When wolframite-type WNiO$_4$ is calculated with Boltzmann equation in the hybrid HSE06, the ratio of coherences' conductivity κ$_C$ to total lattice thermal conductivity at 300 K (Boltzmann equation, HSE06) is 3.89 % and the HSE06 average phonon linewidth-to-frequency ratio at 300 K is 1.8 %.

When rhombohedral CrCuTe$_2$ (R3m) is calculated with Boltzmann equation in the hybrid HSE06, the ratio of coherences' conductivity κ$_C$ to total lattice thermal conductivity at 300 K (Boltzmann equation, HSE06) is 1.42 % and the average phonon linewidth as a percentage of frequency at 300 K from a BTE calculation at the HSE06 level is 2.44 %.